Calculated properties

fcc Rh(110) deposited on rhombohedral LaAlO₃(101̄4) by r2SCAN+rVV10 → shortest nearest-neighbor distance across the interface 2.06 Å, interfacial dipole energy 0.396 eV